Task: estimate the HSE06 result for the Ca-Ru-Cu compound CaRuCu2 (space group R3m).
Answer: unit cell volume (hexagonal axes) 228.4 Å³ and number of atoms in the cell 12